Simulation summary

At the r²SCAN level, Ba2Pt2Ga (C2/c) (remark: metallic, and in good metals electrons carry most of the heat) shows a bulk over shear modulus of 2.59, a longitudinal sound speed of 3.14 km/s, a transverse sound speed of 1.58 km/s, a mean sound speed of 1.78 km/s, a Debye temperature of 179 K and a minimum lattice thermal conductivity of 0.40 W/(m K).

According to r²SCAN, intermetallic ScMg3Co8 (P3m1, trigonal) (remark: metallic, and in good metals electrons carry most of the heat) has a bulk over shear modulus of 2.63, a longitudinal sound speed of 5.65 km/s, a transverse sound speed of 2.84 km/s, a mean sound speed of 3.18 km/s, a Debye temperature of 400 K and a minimum lattice thermal conductivity of 1.1 W/(m K).

According to r²SCAN, intermetallic BaMg2RuGa (P4/mmm, tetragonal) (remark: metallic, and in good metals electrons carry most of the heat) has a bulk over shear modulus of 2.09, a longitudinal sound speed of 4.39 km/s, a transverse sound speed of 2.37 km/s, a mean sound speed of 2.65 km/s, a Debye temperature of 269 K and a minimum lattice thermal conductivity of 0.59 W/(m K).

At the r²SCAN level, TiTa6W5 (Immm) (remark: metallic, and in good metals electrons carry most of the heat) shows a bulk over shear modulus of 2.79, a longitudinal sound speed of 4.58 km/s, a transverse sound speed of 2.25 km/s, a mean sound speed of 2.53 km/s, a Debye temperature of 293 K and a minimum lattice thermal conductivity of 0.77 W/(m K).

According to r2SCAN+U, MgIn6WO12 (P-1) has a bulk over shear modulus of 2.57, a longitudinal sound speed of 5.87 km/s, a transverse sound speed of 2.97 km/s, a mean sound speed of 3.33 km/s, a Debye temperature of 426 K and a minimum lattice thermal conductivity of 1.2 W/(m K).

At the r²SCAN level, ordered Mg0.5Zn0.5Au3 (P4/mmm, tetragonal) (remark: metallic, and in good metals electrons carry most of the heat) shows a bulk over shear modulus of 6.21, a longitudinal sound speed of 3.26 km/s, a transverse sound speed of 1.19 km/s, a mean sound speed of 1.35 km/s, a Debye temperature of 156 K and a minimum lattice thermal conductivity of 0.47 W/(m K).

According to r²SCAN, the lanthanum nickel rhodium arsenide LaNiRhAs2 (P4/nmm, tetragonal) (remark: metallic, and in good metals electrons carry most of the heat) has a bulk over shear modulus of 2.11, a longitudinal sound speed of 5.07 km/s, a transverse sound speed of 2.73 km/s, a mean sound speed of 3.05 km/s, a Debye temperature of 349 K and a minimum lattice thermal conductivity of 0.86 W/(m K).

According to r²SCAN, the zirconium manganese aluminum carbide Zr2Mn4Al3C3 (C2/c, monoclinic) (remark: metallic, and in good metals electrons carry most of the heat) has a bulk over shear modulus of 1.16, a longitudinal sound speed of 7.20 km/s, a transverse sound speed of 4.57 km/s, a mean sound speed of 5.02 km/s, a Debye temperature of 641 K and a minimum lattice thermal conductivity of 1.7 W/(m K).

At the r²SCAN level, Pd2Al13 (P-1) (remark: metallic, and in good metals electrons carry most of the heat) shows a bulk over shear modulus of 2.22, a longitudinal sound speed of 6.51 km/s, a transverse sound speed of 3.45 km/s, a mean sound speed of 3.86 km/s, a Debye temperature of 461 K and a minimum lattice thermal conductivity of 1.2 W/(m K).

At the r²SCAN level, the calcium lutetium oxide CaLu2O4 (Fd-3m, cubic) shows a bulk over shear modulus of 2.51, a longitudinal sound speed of 5.26 km/s, a transverse sound speed of 2.68 km/s, a mean sound speed of 3.00 km/s, a Debye temperature of 363 K and a minimum lattice thermal conductivity of 0.97 W/(m K).

According to r²SCAN, intermetallic La2Ir4AuSn3 (P-4m2, tetragonal) (remark: metallic, and in good metals electrons carry most of the heat) has a bulk over shear modulus of 4.12, a longitudinal sound speed of 3.86 km/s, a transverse sound speed of 1.65 km/s, a mean sound speed of 1.87 km/s, a Debye temperature of 200 K and a minimum lattice thermal conductivity of 0.51 W/(m K).

At the r2SCAN+rVV10 level, Ba2Pd2Bi (Immm) (remark: metallic, and in good metals electrons carry most of the heat) shows a bulk over shear modulus of 2.71, a longitudinal sound speed of 3.10 km/s, a transverse sound speed of 1.54 km/s, a mean sound speed of 1.73 km/s, a Debye temperature of 169 K and a minimum lattice thermal conductivity of 0.37 W/(m K).

At the r2SCAN+rVV10 level, rock-salt lanthanum phosphide shows a bulk over shear modulus of 1.61, a longitudinal sound speed of 5.30 km/s, a transverse sound speed of 3.09 km/s, a mean sound speed of 3.43 km/s, a Debye temperature of 338 K and a minimum lattice thermal conductivity of 0.70 W/(m K).

According to r2SCAN+U, Y2TiVO6 (P21/c) has a bulk over shear modulus of 2.05, a longitudinal sound speed of 7.55 km/s, a transverse sound speed of 4.11 km/s, a mean sound speed of 4.58 km/s, a Debye temperature of 605 K and a minimum lattice thermal conductivity of 1.7 W/(m K).

According to r2SCAN+rVV10, TlBiSe2 (R-3m) has a bulk over shear modulus of 1.89, a longitudinal sound speed of 3.02 km/s, a transverse sound speed of 1.68 km/s, a mean sound speed of 1.87 km/s, a Debye temperature of 181 K and a minimum lattice thermal conductivity of 0.37 W/(m K).

At the r²SCAN level, the titanium cobalt silicide TiCoSi (Pnma, orthorhombic) (remark: metallic, and in good metals electrons carry most of the heat) shows a bulk over shear modulus of 1.76, a longitudinal sound speed of 7.51 km/s, a transverse sound speed of 4.27 km/s, a mean sound speed of 4.75 km/s, a Debye temperature of 603 K and a minimum lattice thermal conductivity of 1.6 W/(m K).

According to r2SCAN+U, the yttrium zinc manganese oxide Y2ZnMnO6 (P2_1/c, monoclinic) has a bulk over shear modulus of 2.27, a longitudinal sound speed of 7.10 km/s, a transverse sound speed of 3.74 km/s, a mean sound speed of 4.18 km/s, a Debye temperature of 560 K and a minimum lattice thermal conductivity of 1.6 W/(m K).

At the r2SCAN+rVV10 level, Mg2CdZnSe4 (I-42m) shows a bulk over shear modulus of 2.96, a longitudinal sound speed of 4.27 km/s, a transverse sound speed of 2.06 km/s, a mean sound speed of 2.32 km/s, a Debye temperature of 234 K and a minimum lattice thermal conductivity of 0.54 W/(m K).

According to r2SCAN+rVV10, BaHfSe2S (P4/mmm) has a bulk over shear modulus of 1.78, a longitudinal sound speed of 4.56 km/s, a transverse sound speed of 2.58 km/s, a mean sound speed of 2.87 km/s, a Debye temperature of 285 K and a minimum lattice thermal conductivity of 0.60 W/(m K).

According to r²SCAN, La2CuRhO6 (R-3) has a bulk over shear modulus of 2.90, a longitudinal sound speed of 5.89 km/s, a transverse sound speed of 2.87 km/s, a mean sound speed of 3.22 km/s, a Debye temperature of 417 K and a minimum lattice thermal conductivity of 1.2 W/(m K).

At the r²SCAN level, Mn5Ge3B (P63/mcm) (remark: metallic, and in good metals electrons carry most of the heat) shows a bulk over shear modulus of 1.58, a longitudinal sound speed of 5.79 km/s, a transverse sound speed of 3.39 km/s, a mean sound speed of 3.76 km/s, a Debye temperature of 483 K and a minimum lattice thermal conductivity of 1.3 W/(m K).

According to r²SCAN, the manganese iron boride MnFe3B4 (Pm, monoclinic) (remark: metallic, and in good metals electrons carry most of the heat) has a bulk over shear modulus of 1.28, a longitudinal sound speed of 8.13 km/s, a transverse sound speed of 5.03 km/s, a mean sound speed of 5.54 km/s, a Debye temperature of 817 K and a minimum lattice thermal conductivity of 2.5 W/(m K).

At the r²SCAN level, BaCa (P4/nmm) (remark: metallic, and in good metals electrons carry most of the heat) shows a bulk over shear modulus of 1.79, a longitudinal sound speed of 2.68 km/s, a transverse sound speed of 1.51 km/s, a mean sound speed of 1.68 km/s, a Debye temperature of 132 K and a minimum lattice thermal conductivity of 0.22 W/(m K).

At the r²SCAN level, intermetallic Zr3V4Fe2 (P-1, triclinic) (remark: metallic, and in good metals electrons carry most of the heat) shows a bulk over shear modulus of 2.57, a longitudinal sound speed of 5.18 km/s, a transverse sound speed of 2.62 km/s, a mean sound speed of 2.94 km/s, a Debye temperature of 347 K and a minimum lattice thermal conductivity of 0.91 W/(m K).

At the r2SCAN+U level, the calcium manganese oxide Ca2Mn2O5 (Pbam, orthorhombic) shows a bulk over shear modulus of 1.68, a longitudinal sound speed of 7.10 km/s, a transverse sound speed of 4.09 km/s, a mean sound speed of 4.54 km/s, a Debye temperature of 600 K and a minimum lattice thermal conductivity of 1.7 W/(m K).

At the r²SCAN level, the copper gold silicide CuAu4Si (P-1, triclinic) (remark: metallic, and in good metals electrons carry most of the heat) shows a bulk over shear modulus of 5.49, a longitudinal sound speed of 3.32 km/s, a transverse sound speed of 1.27 km/s, a mean sound speed of 1.44 km/s, a Debye temperature of 167 K and a minimum lattice thermal conductivity of 0.50 W/(m K).

According to r²SCAN, SrPtAl4 (Cmcm) (remark: metallic, and in good metals electrons carry most of the heat) has a bulk over shear modulus of 1.41, a longitudinal sound speed of 5.18 km/s, a transverse sound speed of 3.13 km/s, a mean sound speed of 3.46 km/s, a Debye temperature of 380 K and a minimum lattice thermal conductivity of 0.87 W/(m K).

At the r2SCAN+rVV10 level, ScInS3 (P21/m) shows a bulk over shear modulus of 2.20, a longitudinal sound speed of 3.84 km/s, a transverse sound speed of 2.04 km/s, a mean sound speed of 2.28 km/s, a Debye temperature of 234 K and a minimum lattice thermal conductivity of 0.52 W/(m K).

At the r²SCAN level, T-Mg3Mn2Al18 (remark: metallic, and in good metals electrons carry most of the heat) shows a bulk over shear modulus of 1.70, a longitudinal sound speed of 7.01 km/s, a transverse sound speed of 4.03 km/s, a mean sound speed of 4.47 km/s, a Debye temperature of 526 K and a minimum lattice thermal conductivity of 1.3 W/(m K).

At the r2SCAN+rVV10 level, the barium silver telluride Ba2AgTe4 (P-4m2, tetragonal) (remark: metallic, and in good metals electrons carry most of the heat) shows a bulk over shear modulus of 2.19, a longitudinal sound speed of 3.22 km/s, a transverse sound speed of 1.72 km/s, a mean sound speed of 1.92 km/s, a Debye temperature of 176 K and a minimum lattice thermal conductivity of 0.35 W/(m K).

According to r²SCAN, Hf3Ni4Ge2Si2 (Immm, orthorhombic) (remark: metallic, and in good metals electrons carry most of the heat) has a bulk over shear modulus of 1.61, a longitudinal sound speed of 5.65 km/s, a transverse sound speed of 3.29 km/s, a mean sound speed of 3.65 km/s, a Debye temperature of 449 K and a minimum lattice thermal conductivity of 1.2 W/(m K).

At the r2SCAN+rVV10 level, C7H3Cl2N (C2/m) shows a bulk over shear modulus of 2.60, a longitudinal sound speed of 3.22 km/s, a transverse sound speed of 1.63 km/s, a mean sound speed of 1.82 km/s, a Debye temperature of 232 K and a minimum lattice thermal conductivity of 0.66 W/(m K).